Calculated properties

La2MoO10Se2 in P-1, #2 | r2SCAN meta-GGA | energy offset between the first and second valence bands: 0.05 eV